Computed values

We ran DFT (PBE) on tetragonal barium titanate [P4mm] and found that its unit-cell volume is 67.20 Å³ and its number of atoms in the cell is 5.